Q: What does r2SCAN+rVV10 give for TiFe3P (P4/nmm) (remark: the magnetic order is undecided)?
A: The net moment is 7.7 μB/formula unit.

Task: estimate the r2SCAN+U result for La3TmCu28O48 (Fm-3) (remark: 4f moments left out).
Answer: net moment 0.00 μB/formula unit

Task: estimate the r2SCAN result for Ba2Sm2Zn2MnFeO10 (P-4m2) (remark: 4f moments left out).
Answer: net moment 0.00 μB/formula unit

Q: What does r2SCAN give for Ag2Th2N2TeSe (P4mm)?
A: The net moment is 0.00 μB/formula unit.

Task: estimate the PBEsol result for FeNiCdPb (P4mm) (remark: another spin order may be lower).
Answer: net moment 2.60 μB/formula unit

Task: estimate the r2SCAN+U result for MnSbO4 (P2_1/c) (remark: the magnetic order is undecided).
Answer: net moment 4.00 μB/formula unit

Task: estimate the r2SCAN+rVV10 result for Cu4TiTe4 (P-43m).
Answer: net moment 0.00 μB/formula unit

Q: What does r2SCAN+U give for Ca4TiO5 (C2/m)?
A: The net moment is 0.00 μB/formula unit.